According to PET-OMat-S (machine-learned potential), HfZr$_2$Ru$_4$Ge$_2$Si$_2$ (Immm, #71) has a volume of the conventional unit cell (22 atoms) of 356.3 Å³.